SrSn (space group No. 63); r2SCAN; states at the Fermi level: 0.38 per eV per atom
CsNiPd3Te2 (space group Amm2); r2SCAN; volume: 24.8 Å³/atom
Lu2BiSbO6 (space group No. 146), +1% biaxial strain in the (0001) plane, other dimensions held; PBEsol; lowest optical phonon at the zone centre (negative if imaginary): 64.47 cm⁻¹; mean electronic relative permittivity: 4.939; long-wavelength refractive index (mean over directions): 2.222; birefringence (extraordinary less ordinary index): -0.059
AlSb(110) with a Pd(110) overlayer, fit 2; r²SCAN+rVV10; shortest distance across: 2.35 Å; interface dipole: 0.358 eV
Mn5O8 (space group No. 12); r²SCAN+U; other spins edge below the valence band top: 0.14 eV; other spins edge above the conduction band bottom: 0.65 eV
La3YO6 (space group R-3); G0W0@r²SCAN; computed band gap by G0W0: 6.16 eV
BaAgScSe2S (space group Cmcm), (011) surface, ending in Ag over SeS; r2SCAN; surface energy: 0.42 J/m2
Ca5YGa6 (space group No. 71); r2SCAN; colour CIELAB (L*): 82; colour CIELAB (a*): 1; colour CIELAB (b*): 1; colour CIELAB (C*): 2
ordered Mg0.25Cd0.25Zn0.5Te (space group No. 121); r²SCAN+rVV10; vibrational free energy (50 K): 23 meV/atom; vibrational free energy (100 K): 16 meV/atom; vibrational free energy (200 K): -11 meV/atom; vibrational free energy (298 K): -49 meV/atom; vibrational free energy (600 K): -209 meV/atom; vibrational free energy (1000 K): -481 meV/atom
LaZrP2 (space group No. 166); r2SCAN; field gradient Vzz (La): -1.27 ×10²¹ V/m²; field gradient's asymmetry (La): 0.00; quadrupole coupling size (La): 6.34 MHz; highest NQR line (La): 1.36 MHz; field gradient Vzz (Zr): -1.78 ×10²¹ V/m²; field gradient's asymmetry (Zr): 0.00
TiMoB2 (space group Amm2); r2SCAN; electrons per atom (filled shells, Ti 3d): 2.8; band centre from the Fermi level (filled shells, Ti 3d): -2.59 eV; electrons per atom (filled shells, Mo 4d): 5.2; band centre from the Fermi level (filled shells, Mo 4d): -3.18 eV; electrons per atom (filled shells, B 2p): 2.5; band centre from the Fermi level (filled shells, B 2p): -4.49 eV
Ba4Sb4Se11 (space group No. 58); HSE06; computed least direct gap: 1.70 eV; computed band gap with spin-orbit coupling: 1.63 eV; computed least direct gap with spin-orbit coupling: 1.63 eV
C21H17N (space group No. 2); r²SCAN+rVV10; mean Bader charge (C): 0.03 e; mean Bader charge (H): 0.04 e; mean Bader charge (N): -1.28 e
amorphous aluminum magnesium silicon oxide (Al0.57Mg0.33Si0.1O1.385); r²SCAN+rVV10 (remark: a learned potential made the glass); harmonic heat capacity (100 K): 0.250 J/(g K); harmonic heat capacity (150 K): 0.432 J/(g K); harmonic heat capacity (200 K): 0.588 J/(g K); harmonic heat capacity (250 K): 0.714 J/(g K); harmonic heat capacity (300 K): 0.813 J/(g K); harmonic heat capacity (400 K): 0.949 J/(g K)
InAl2P2Sb (space group No. 156), +3.6% biaxial strain in the (0001) plane, other dimensions held; r2SCAN; energy relative to the unstrained cell: 28.75 meV/atom; mean in-plane stress, positive in tension: 4.807 GPa
CoGa (space group No. 166); PET-OMAD-S (machine-learned potential); Poisson's ratio (Hill average): 0.349; longitudinal speed of sound in a polycrystal: 5.310 km/s; transverse speed of sound in a polycrystal: 2.559 km/s; elastic Debye temperature: 379.9 K
amorphous ZrO2, interstitial N, mean over sites; HSE06 (remark: this method failed its lab check; a learned potential made the glass); effective correlation energy U (charge 0): 0.00 eV; effective correlation energy U (charge -1): 1.20 eV; effective correlation energy U (charge -2): -1.22 eV
Cu3ZnV4O14 (space group No. 1); r²SCAN+U; net moment: 0.05 μB/atom
CuInSiGeO6 (space group No. 146); HSE06; volume: 9.3 Å³/atom
KSrAs (space group Pnma); r²SCAN+rVV10; field gradient Vzz (K): -0.82 ×10²¹ V/m²; field gradient's asymmetry (K): 0.82; quadrupole coupling size (K): 1.20 MHz; highest NQR line (K): 0.665 MHz; field gradient Vzz (Sr): 3.18 ×10²¹ V/m²; field gradient's asymmetry (Sr): 0.44
NbZn2 (space group Fd-3m); r2SCAN (remark: metallic, and in good metals electrons carry most of the heat); bulk over shear modulus: 1.62; longitudinal sound speed: 5.82 km/s; transverse sound speed: 3.39 km/s; mean sound speed: 3.76 km/s; Debye temperature: 456 K; minimum lattice thermal conductivity: 1.2 W/(m K)
BiInO3 (space group No. 15); r²SCAN shifted to the HSE06 gap; onset of direct absorption at 1 per μm: 4.37 eV; computed onset above band gap: 0.19 eV; onset of direct absorption at 10 per μm: 4.65 eV; direct absorption at 589 nm: 0.00 per μm; efficiency of an ideal solar cell 0.5 μm thick by direct absorption: 0.0 %
BaCaSc2F10 (space group I4/mmm), at 300 K; r2SCAN; frequency below which heat is carried (50%): 57 cm-1; frequency below which heat is carried (90%): 282 cm-1
YPtSb (space group F-43m), (100) surface, ending in YSb over Pt and, on the other side, ending in Pt over YSb; r2SCAN; mean surface energy: 1.27 J/m²; mean tensile surface stress averaged over directions: 0.1 N/m